DFT results

Calculations on InTeSe3 (P21/m) with r2SCAN+rVV10 yield an intensity reflection coefficient at 450 nm of 46 %, an intensity reflection coefficient at 550 nm of 47 %, an intensity reflection coefficient at 633 nm of 48 % and an intensity reflection coefficient at 650 nm of 48 %.